orthorhombic K3Cu2O4 in Cmcm was studied in r2SCAN, where its K/G equals 2.47, its speed of longitudinal sound waves equals 4.50 km s⁻¹, its transverse wave speed cT equals 2.31 km s⁻¹, its mean acoustic wave velocity equals 2.59 km s⁻¹, its Debye temperature equals 303 K and its amorphous limit of the lattice thermal conductivity equals 0.78 W m-1 K-1.
Sr2Pd4SnSi3 in P-4m2 was studied in r2SCAN (remark: metallic, and in good metals electrons carry most of the heat), where its K/G equals 2.64, its speed of longitudinal sound waves equals 4.68 km s⁻¹, its transverse wave speed cT equals 2.35 km s⁻¹, its mean acoustic wave velocity equals 2.63 km s⁻¹, its Debye temperature equals 291 K and its amorphous limit of the lattice thermal conductivity equals 0.72 W m-1 K-1.
Within r2SCAN, Ir3InGa2 in P4/mmm (remark: metallic, and in good metals electrons carry most of the heat) is found to have a K/G of 2.77, a speed of longitudinal sound waves of 4.63 km s⁻¹, a transverse wave speed cT of 2.28 km s⁻¹, a mean acoustic wave velocity of 2.56 km s⁻¹, a Debye temperature of 311 K and an amorphous limit of the lattice thermal conductivity of 0.85 W m-1 K-1.
Within r2SCAN, hexagonal Sr3Ta6Si4O26 in P-62m is found to have a K/G of 1.23, a speed of longitudinal sound waves of 5.79 km s⁻¹, a transverse wave speed cT of 3.61 km s⁻¹, a mean acoustic wave velocity of 3.98 km s⁻¹, a Debye temperature of 498 K and an amorphous limit of the lattice thermal conductivity of 1.3 W m-1 K-1.